CaRh2GaSi (No. 107) by DFT (r2SCAN) => energy of formation -0.93 eV per atom
Mn4Co3Ni (No. 139) by DFT (r2SCAN) => energy of formation -0.20 eV per atom